Calculated properties

When MnSb3 (space group Im-3) is calculated with r²SCAN+rVV10, the elastic stiffness constant C11 is 93.1 GPa, the elastic stiffness constant C12 is 16.1 GPa and the elastic stiffness constant C44 is 26.1 GPa.

When free holes in Cu2BaP4 (space group No. 70) is calculated with HSE06 + SOC, the Seebeck coefficient α for a doping density of 1e+18/cm³ at 900 K is -2 μV K⁻¹, the Seebeck coefficient α for a doping density of 1e+19/cm³ at 900 K is 0 μV K⁻¹, the Seebeck coefficient α for a doping density of 1e+20/cm³ at 900 K is 25 μV K⁻¹ and the Seebeck coefficient α for a doping density of 1e+21/cm³ at 900 K is 74 μV K⁻¹.

When RhNiGe (space group No. 62) is calculated with r²SCAN, the ratio of absorption cross-section to particle volume for a small sphere suspended in water at wavelengths of 400 to 700 nm is 14 μm²/μm³ and the ratio of absorption cross-section to particle volume for a small sphere suspended in water at wavelengths of 700 to 1350 nm is 4.8 μm²/μm³.

We ran HSE06 on Bi2NiO6 (space group P42/mnm) (temperature: 300) (remark: without scattering by spins) and found that its largest principal value of the lattice thermal conductivity tensor at 300 K (HSE06, phonon BTE) is 13.80 W m-1 K-1, its average lattice thermal conductivity without isotope scattering at 300 K from the Boltzmann transport equation using HSE06 is 12.74 W m-1 K-1, its HSE06 lattice thermal conductivity in the a direction at 300 K from the phonon BTE is 12.12 W m-1 K-1, its κph,b (300 K, HSE06 BTE) is 12.12 W m-1 K-1 and its phonon thermal conductivity along c at 300 K from Boltzmann transport calculations with the HSE06 hybrid functional is 13.80 W m-1 K-1.

When the (Al_Ga + Zn_Ga) complex in InGaZnO4 (IGZO) (space group No. 10) (chemically ordered alloy) is calculated with r²SCAN, the (0/-) acceptor level above the valence band is 0.21 eV.

We ran r²SCAN on Pd2NiLa3Mg3 (space group No. 189) ((10-10) plane strained biaxially by +2%) and found that its cell parameter along the c axis is 4.215 Å, its density is 5.883 g/cc, its mean nearest-neighbor separation is 2.909 Å, its min. La–1NN distance is 3.067 Å, its longest center-to-vertex distance in the La coordination polyhedron is 3.492 Å and its strain perpendicular to the (10-10) plane is -2.437 %.

When Al2GeSe (space group No. 122) ((001) plane strained biaxially by +3%) is calculated with PBEsol (remark: doubtful), the average high-frequency dielectric constant is 11.37 and the directionally averaged long-wavelength refractive index is 3.372.

When AlFeAg2O4 (space group No. 164) is calculated with r²SCAN+U, the 2p-projected electron count per O site in the occupied bands is 5.2 and the normalized first moment of the occupied O 2p projected density of states about the VBM is -3.70 eV.

When SnGaCuSiO6 (space group No. 146) is calculated with MACE-MPA-0 (machine-learned potential), the incompressibility is 169 GPa.

When GdTiTaO6 (gadolinium titanium tantalate) (space group No. 19) is calculated with r²SCAN, the cell volume per atom is 11.9 A^3/atom.

When Al_Sn in SnHfO4 (space group No. 65) (growth conditions most conducive to defect formation) is calculated with r²SCAN with HSE06 band edges, the defect formation energy at mid-gap is 1.13 eV.

When Rh3Fe2Mg (space group No. 123) is calculated with r²SCAN, the orbital-resolved DOS at EF for Fe 3d (eV⁻¹ per Fe atom) is 0.057 and the orbital-resolved DOS at EF for Rh 4d (eV⁻¹ per Rh atom) is 0.089.

We ran PET-OMat-S (machine-learned potential) on MnNb (space group No. 221) and found that its incompressibility is 208 GPa.

When LiMgCrF6 (space group P-31c) is calculated with r²SCAN+U, the μ0M is 0.38 T.

We ran r²SCAN on Ir4Ca2Ge3Sb (space group No. 115) and found that its mean Bader charge on calcium atoms is 1.45 e, its mean Bader charge on iridium atoms is -1.11 e, its mean Bader charge on germanium atoms is 0.32 e and its mean Bader charge on antimony atoms is 0.57 e.

We ran r²SCAN+rVV10 on PbSrBaCl6 (space group No. 163) and found that its cell volume per atom is 34.0 A^3/atom.

When the NbC(100) (Fm-3m)/NbN(100) (Fm-3m) interface, coincidence cell 2 is calculated with r²SCAN+rVV10, the work of interfacial separation is 1.54 J/m^2, the minimum distance across the interface d_min is 2.09 Å and the work function difference (film minus the substrate) is 0.624 eV.

We ran r²SCAN on RhScLa (space group No. 129) and found that its 4d-projected electron count per Rh site in the occupied bands is 8.3 and its occupied Rh 4d band center relative to the Fermi level is -2.76 eV.

We ran r²SCAN on GaNiLa (space group No. 14) (remark: metallic, and in good metals electrons carry most of the heat) and found that its K/G is 2.63, its vl is 3.71 km s⁻¹, its sound velocity vT (shear mode) is 1.86 km s⁻¹, its Debye-averaged speed of sound is 2.09 km s⁻¹, its ΘD is 226 K and its glass limit of κ_lat is 0.55 W m-1 K-1.

When ordered Sn0.5Ge0.5F3 (space group No. 225) is calculated with r²SCAN, the bandgap pressure coefficient αP is -88.0 meV/GPa, the computed bandgap volume deformation potential αV is 5.14 eV, the computed derivative of the smallest direct gap with respect to ln V is 5.04 eV and the modulus of hydrostatic compression is 58.4 GPa.

We ran r²SCAN on Ga2BeO4 (space group No. 62) (temperature: 300) and found that its lattice contribution to the thermal conductivity at 300 K, maximized over direction (Boltzmann equation, r2SCAN functional) is 36.06 W m-1 K-1, its direction-averaged phonon thermal conductivity of the isotopically pure crystal at 300 K from the Boltzmann transport equation with r2SCAN is 27.70 W m-1 K-1, its τ_4ph⁻¹/τ_tot⁻¹ for heat-carrying modes (r2SCAN-BTE, T = 300 K) is 3.5 %, its phonon mean free path at which the normalized cumulative κL reaches 0.5 (BTE with r2SCAN, T = 300 K) is 127.4 nm, its aa component of the lattice thermal conductivity tensor at 300 K (BTE with r2SCAN force constants) is 18.26 W m-1 K-1 and its lattice thermal conductivity along the b axis at 300 K (BTE, r2SCAN) is 36.06 W m-1 K-1.

When NH4MnAs3S6 (space group No. 146) is calculated with r²SCAN, the electron DOS mass mde is 5.3 m_0, the effective density of states at the conduction band edge at 300 K is 3e+20 cm^-3, the energy offset of the next same-spin conduction band is 0.02 eV, the hole mass is 5.6 m_0, the hole density-of-states effective mass is 5.9 m_0 and the Nv at 300 K is 3.6e+20 cm^-3.

We ran r²SCAN on Ta2ReMn (space group Fm-3m) and found that its incompressibility is 272 GPa.

When Ni3MgCa5NaO12 (space group No. 5) is calculated with r²SCAN, the cell volume per atom is 11.1 A^3/atom.

When AuTi3O (space group No. 63) is calculated with r²SCAN, the shear modulus is 79.9 GPa, the elastic modulus (E) is 208 GPa, the Poisson's ratio ν is 0.30, the density is 8.41 g/cc, the modulus of hydrostatic compression is 176 GPa and the universal anisotropy index (5G_V/GR + KV/KR − 6) is 0.06.

When C2H6Ag2N12 (space group C2/c) is calculated with HSE06 + SOC (remark: The electrons are so heavy that they may hop rather than move in bands, which the calculation assumes), the undoped electrical conductivity over relaxation time along the second principal axis at 900 K is 0.00020 ×10¹⁸ per Ω m s and the undoped σ/τ along the least conducting axis at 900 K is 0.00013 ×10¹⁸ per Ω m s.

When PuY2K3Se6 (space group No. 12) is calculated with r²SCAN+rVV10, the yttrium electric field gradient (Vzz) is 1.20 ×10²¹ V/m² and the Y quadrupolar asymmetry parameter ηQ is 0.02.

We ran r²SCAN + SOC on PtPd3Fe4 (space group No. 51) and found that its μ₀M_spin is 1.47 T.

We ran HSE06 + SOC on electrons in the conduction band of C10H16Ag2I4N4 (space group No. 2) and found that its Seebeck coefficient α for a doping density of 1e+18/cm³ at 300 K is -588 μV K⁻¹, its Seebeck coefficient α for a doping density of 1e+19/cm³ at 300 K is -391 μV K⁻¹, its Seebeck coefficient α for a doping density of 1e+20/cm³ at 300 K is -204 μV K⁻¹ and its Seebeck coefficient α for a doping density of 1e+21/cm³ at 300 K is -56 μV K⁻¹.

We ran r²SCAN on Ce3Pb2Sn5 (space group Cmmm) and found that its cell volume per atom is 28.4 A^3/atom.

When benitoite-type MgKP3O9 is calculated with r²SCAN, the heat of formation is -2.55 eV/atom.

When Al_Mg in MgCu2SiSeS3 (space group No. 8) (growth conditions most conducive to defect formation) is calculated with r²SCAN with HSE06 band edges, the formation energy (charge +1, Fermi level at VBM) is -0.06 eV, the formation energy (charge 0, Fermi level at VBM) is 2.16 eV and the formation energy (charge -1, Fermi level at VBM) is 4.60 eV.